DFT results

Formula, Symmetry, Case, Functional, Remark, Result
TiTa2C3, Immm, (103) surface, DFT (r2SCAN), "on (103), next to C and Ta", r2SCAN E_act for H₂_ads dissociation 0.60 eV; r2SCAN E_act for surface dissociation of H₂ (gas-phase initial state) 0.476 eV; r2SCAN energy of H₂ fragments coadsorbed on neighboring sites 0.23 eV; transition-state energy ETS for dissociative adsorption of H₂ (r²SCAN) 0.48 eV
In₅Rh₂, No. 12, (31-1) surface, DFT (r2SCAN), "on (31−1), next to Rh", r2SCAN E_act for H₂_ads dissociation 0.00 eV; r2SCAN energy of H₂ fragments coadsorbed on neighboring sites -0.43 eV